First-principles data

MS0 predicts that AgIn2La (space group #160) has a unit-cell volume (hexagonal axes) of 295.9 Å³ and a number of atoms in the cell of 12. vdW-DF2 predicts that Ca2LaTaO6 (space group C2/m) has a conventional cell volume (20 atoms) of 305.0 Å³.